Computed values

Calculations on Mg2PdH4 [I4/mmm] with DFT (PBEsol) yield a formation enthalpy of -0.27 eV per atom.
With DFT (r2SCAN), we obtain for RbLa2CuS4 [Cmcm] a formation enthalpy of -1.95 eV per atom.
Calculations on GaV4S8 [F-43m] with hybrid DFT (HSE06) yield a formation enthalpy of -1.21 eV per atom.
With DFT (r2SCAN), we obtain for Hf [Fm-3m] a formation enthalpy of 0.09 eV per atom.